DFT results

AlMnSi (#62) | DFT-r2SCAN | √⟨u_a²⟩ of Si at 298 K: 0.066 Å | rms displacement u_rms of Si along [010] at T = 298 K: 0.065 Å | u_rms,∥c(Si, 298 K): 0.060 Å
W3Y2Ba6O18 (#166) | DFT-r2SCAN | u_rms,∥c(Ba, 298 K): 0.089 Å | root mean square atomic displacement (Ba, ⊥ c, 298 K): 0.089 Å | u_rms,∥c(Y, 298 K): 0.061 Å | root mean square atomic displacement (Y, ⊥ c, 298 K): 0.060 Å | u_rms,∥c(W, 298 K): 0.058 Å | root mean square atomic displacement (W, ⊥ c, 298 K): 0.058 Å
AgCd2AlS4 (I-42m) | DFT-r2SCAN | u_rms,∥c(Ag, 298 K): 0.183 Å | root mean square atomic displacement (Ag, ⊥ c, 298 K): 0.163 Å | u_rms,∥c(Cd, 298 K): 0.133 Å | root mean square atomic displacement (Cd, ⊥ c, 298 K): 0.128 Å | u_rms,∥c(Al, 298 K): 0.100 Å | root mean square atomic displacement (Al, ⊥ c, 298 K): 0.103 Å
Ir5CrSc2B2 (#127) | DFT-r2SCAN | u_rms,∥c(B, 298 K): 0.064 Å | root mean square atomic displacement (B, ⊥ c, 298 K): 0.075 Å
Y2Te5O13 (P-1) | r²SCAN+rVV10 | √⟨u_a²⟩ of O at 298 K: 0.113 Å | rms displacement u_rms of O along [010] at T = 298 K: 0.107 Å | u_rms,∥c(O, 298 K): 0.111 Å
Ga4GeSb2Te (#121) | r²SCAN+rVV10 | u_rms,∥c(Te, 298 K): 0.097 Å | root mean square atomic displacement (Te, ⊥ c, 298 K): 0.097 Å
PtNa2TeO6 (#163) | DFT-r2SCAN | u_rms,∥c(O, 298 K): 0.093 Å | root mean square atomic displacement (O, ⊥ c, 298 K): 0.082 Å
NdOF (#62) | DFT-r2SCAN | √⟨u_a²⟩ of Nd at 298 K: 0.071 Å | rms displacement u_rms of Nd along [010] at T = 298 K: 0.071 Å | u_rms,∥c(Nd, 298 K): 0.068 Å | √⟨u_a²⟩ of O at 298 K: 0.086 Å | rms displacement u_rms of O along [010] at T = 298 K: 0.077 Å | u_rms,∥c(O, 298 K): 0.080 Å
FeBi2YO6 (#146) | r²SCAN+U | u_rms,∥c(Y, 298 K): 0.085 Å | root mean square atomic displacement (Y, ⊥ c, 298 K): 0.083 Å | u_rms,∥c(Bi, 298 K): 0.090 Å | root mean square atomic displacement (Bi, ⊥ c, 298 K): 0.096 Å | u_rms,∥c(Fe, 298 K): 0.088 Å | root mean square atomic displacement (Fe, ⊥ c, 298 K): 0.076 Å
SnBa2CsS4Cl (#140) | r²SCAN+rVV10 | u_rms,∥c(Cs, 298 K): 0.125 Å | root mean square atomic displacement (Cs, ⊥ c, 298 K): 0.135 Å | u_rms,∥c(Ba, 298 K): 0.108 Å | root mean square atomic displacement (Ba, ⊥ c, 298 K): 0.108 Å | u_rms,∥c(Sn, 298 K): 0.078 Å | root mean square atomic displacement (Sn, ⊥ c, 298 K): 0.104 Å
Ru2SbAs3 (#6) | DFT-r2SCAN | √⟨u_a²⟩ of Ru at 298 K: 0.055 Å | rms displacement u_rms of Ru along [010] at T = 298 K: 0.053 Å | u_rms,∥c(Ru, 298 K): 0.054 Å | √⟨u_a²⟩ of Sb at 298 K: 0.058 Å | rms displacement u_rms of Sb along [010] at T = 298 K: 0.061 Å | u_rms,∥c(Sb, 298 K): 0.060 Å
MgCaGeO4 (#62) | DFT-r2SCAN | √⟨u_a²⟩ of Ge at 298 K: 0.073 Å | rms displacement u_rms of Ge along [010] at T = 298 K: 0.070 Å | u_rms,∥c(Ge, 298 K): 0.058 Å | √⟨u_a²⟩ of O at 298 K: 0.086 Å | rms displacement u_rms of O along [010] at T = 298 K: 0.082 Å | u_rms,∥c(O, 298 K): 0.076 Å
HgCuBa2O4 (#123) | DFT-r2SCAN | u_rms,∥c(O, 298 K): 0.110 Å | root mean square atomic displacement (O, ⊥ c, 298 K): 0.110 Å
Na2Y2O(BO3)2 (P21/c) | DFT-r2SCAN | √⟨u_a²⟩ of Na at 298 K: 0.105 Å | rms displacement u_rms of Na along [010] at T = 298 K: 0.141 Å | u_rms,∥c(Na, 298 K): 0.118 Å | √⟨u_a²⟩ of Y at 298 K: 0.069 Å | rms displacement u_rms of Y along [010] at T = 298 K: 0.063 Å | u_rms,∥c(Y, 298 K): 0.069 Å
InZnPS (#160) | DFT-r2SCAN | u_rms,∥c(S, 298 K): 0.093 Å | root mean square atomic displacement (S, ⊥ c, 298 K): 0.097 Å
ZnMg5O6 (#12) | DFT-r2SCAN | √⟨u_a²⟩ of O at 298 K: 0.064 Å | rms displacement u_rms of O along [010] at T = 298 K: 0.064 Å | u_rms,∥c(O, 298 K): 0.064 Å
ScCuNa2F7 (#62) | DFT-r2SCAN | √⟨u_a²⟩ of Na at 298 K: 0.129 Å | rms displacement u_rms of Na along [010] at T = 298 K: 0.121 Å | u_rms,∥c(Na, 298 K): 0.138 Å | √⟨u_a²⟩ of Cu at 298 K: 0.080 Å | rms displacement u_rms of Cu along [010] at T = 298 K: 0.085 Å | u_rms,∥c(Cu, 298 K): 0.099 Å
MoAl2O6 (#136) | DFT-r2SCAN | u_rms,∥c(Al, 298 K): 0.053 Å | root mean square atomic displacement (Al, ⊥ c, 298 K): 0.067 Å | u_rms,∥c(Mo, 298 K): 0.047 Å | root mean square atomic displacement (Mo, ⊥ c, 298 K): 0.058 Å | u_rms,∥c(O, 298 K): 0.062 Å | root mean square atomic displacement (O, ⊥ c, 298 K): 0.067 Å
Ca2BN2Cl (#62) | DFT-r2SCAN | √⟨u_a²⟩ of Ca at 298 K: 0.092 Å | rms displacement u_rms of Ca along [010] at T = 298 K: 0.089 Å | u_rms,∥c(Ca, 298 K): 0.102 Å | √⟨u_a²⟩ of B at 298 K: 0.090 Å | rms displacement u_rms of B along [010] at T = 298 K: 0.095 Å | u_rms,∥c(B, 298 K): 0.088 Å
Eu3B2O6 (#15) | DFT-r2SCAN | √⟨u_a²⟩ of O at 298 K: 0.109 Å | rms displacement u_rms of O along [010] at T = 298 K: 0.084 Å | u_rms,∥c(O, 298 K): 0.113 Å
Ti6C5 (C2/m) | DFT-r2SCAN | √⟨u_a²⟩ of Ti at 298 K: 0.051 Å | rms displacement u_rms of Ti along [010] at T = 298 K: 0.050 Å | u_rms,∥c(Ti, 298 K): 0.051 Å | √⟨u_a²⟩ of C at 298 K: 0.058 Å | rms displacement u_rms of C along [010] at T = 298 K: 0.058 Å | u_rms,∥c(C, 298 K): 0.058 Å